| Compound | Space group | Theory | Unit-cell volume (Z = 2) [Å³] | Volume per atom [Å³] |
|---|---|---|---|---|
| KCu2S2 | Imm2 | r2SCAN | 249.2 | 24.92 |